Computed values

vdW-DF-cx run on ordered MgSe0.8Te0.2 in R3m finished: unit-cell volume (hexagonal axes, 30 atoms) = 833.2 Å³
WC run on CaCuSe2 in P4/mmm finished: unit cell volume (Z = 1) = 88.57 Å³
r²SCAN run on La3YCu2O8 in P4mm finished: unit-cell volume (Z = 1) = 193.6 Å³
r2SCAN+rVV10 run on C12H8N4S4Zn in C2/c finished: unit cell volume = 1578 Å³, number of formula units Z = 4
PBEsol run on HfTa3C2N2 in P4/mmm finished: volume of the conventional unit cell = 87.44 Å³, number of formula units Z = 1, volume per atom = 10.93 Å³
r²SCAN run on IrRh3Co4Al8 in P4/mmm (remark: doubtful) finished: cell volume V (16 atoms) = 199.0 Å³, volume per atom = 12.44 Å³
r²SCAN run on Hf3ZrCN3 in Immm finished: cell volume V = 191.2 Å³, number of atoms in the cell = 16
vdW-DF-C09 run on monoclinic HfO2 in P21/c finished: volume of the unit cell = 136.2 Å³, number of atoms in the cell = 12, volume per atom = 11.35 Å³
LDA run on PbB2ZrS6 in R-3 finished: unit cell volume (hexagonal axes, Z = 3) = 620.7 Å³
r²SCAN run on Ag4CdIn in F-43m finished: unit-cell volume = 472.3 Å³, number of formula units Z = 4
SevenNet-0+D3(BJ) (machine-learned potential) run on CAsF5N2OSe2 in P21/c finished: unit-cell volume = 700.6 Å³, number of formula units Z = 4, volume per atom = 14.60 Å³
optPBE-vdW run on TiPdCu in I4mm finished: cell volume (Z = 2) = 88.20 Å³
PBEsol run on HgO in P63mc finished: volume of the conventional unit cell (4 atoms) = 69.30 Å³, volume per atom = 17.32 Å³
rev-vdW-DF2 run on ZnCdHg2SeTe3 in Pmm2 finished: unit-cell volume = 265.1 Å³, number of formula units Z = 1
HSE06 run on Co3SiGe3 in Cm finished: conventional cell volume (14 atoms) = 185.2 Å³
r2SCAN+rVV10 run on V2O5 in Cmcm finished: unit cell volume = 390.9 Å³, number of formula units Z = 4, volume per atom = 13.96 Å³
r²SCAN run on BaGa2TiO6 in P-31m finished: unit-cell volume (10 atoms) = 144.3 Å³
HSEsol run on Cu2ZnSnS3Se in P1 finished: cell volume V = 161.7 Å³, number of formula units Z = 1
PET-MAD-S 1.6 (machine-learned potential) run on ilmenite NaBiO3 finished: unit cell volume (hexagonal axes, 30 atoms) = 428.8 Å³, volume per atom = 14.29 Å³
r2SCAN+rVV10 run on CaPb3Te4 in R-3m finished: volume of the unit cell (hexagonal axes, 24 atoms) = 811.0 Å³
HSE06 run on AgIn2SbTe2 in I-4m2 finished: volume of the conventional unit cell (12 atoms) = 414.4 Å³
r²SCAN run on Ti16Sn3RuO40 in P1 finished: unit cell volume (Z = 1) = 642.6 Å³
r2SCAN+rVV10 run on (H3O)2KAl3F12 in R-3m finished: unit-cell volume (hexagonal axes, Z = 3) = 907.9 Å³, volume per atom = 12.61 Å³
PBEsol run on RbK3Na2As2 in P3m1 finished: unit-cell volume = 261.1 Å³, number of formula units Z = 1, volume per atom = 32.64 Å³
r²SCAN run on Ca15Ti15Tc2O48 in P1 finished: volume of the conventional unit cell = 893.6 Å³, number of formula units Z = 1, volume per atom = 11.17 Å³
OFR2 run on Zr4Fe4AlGa in C2/m finished: unit cell volume = 314.9 Å³, number of atoms in the cell = 20
r²SCAN run on TaNb2P3 in Fdd2 finished: conventional cell volume = 761.5 Å³, number of formula units Z = 8, volume per atom = 15.87 Å³
r²SCAN run on CuCrVS4 in Imma finished: unit-cell volume = 477.7 Å³, number of formula units Z = 4
r2SCAN+rVV10 run on spinel MgSc2S4 finished: unit-cell volume (Z = 8) = 1201 Å³
r²SCAN run on ScGaAl2N4 in Cmmm finished: volume of the conventional unit cell = 150.7 Å³, number of atoms in the cell = 16
PET-OMat-S (machine-learned potential) run on InGa3N4 in Amm2 finished: volume of the unit cell (16 atoms) = 205.1 Å³
Stillinger-Weber (force field) run on Cd2Zn2S3Se in P3m1 finished: cell volume V = 184.6 Å³, number of formula units Z = 1, volume per atom = 23.07 Å³